Calculated properties

According to DFT (r2SCAN), KBa3Bi4O12 in R-3m has a conventional cell volume (hexagonal axes, Z = 3) of 970.2 Å³ and a volume per atom of 16.17 Å³.
At the DFT (LDA) level, In6As5Sb in P3m1 shows a cell volume of 338.7 Å³ and a number of formula units Z of 1.